formula	symmetry	theory	result
Mg-Pd-Sn compound MgPd₂Sn₂	P-3m1, No. 164	r2SCAN meta-GGA	total spin moment 0.00 μB/formula unit
BiAuOS	Cmme, No. 67	r2SCAN+rVV10	magnetic moment 0.00 μB/formula unit
NbNiSi₂ (niobium nickel silicide)	Pnma, No. 62	r2SCAN meta-GGA	net magnetic moment 0.00 μB per formula unit
Bi(TeO₃)I	P2₁/c, No. 14	r2SCAN+D4	net magnetic moment 0.00 μB/formula unit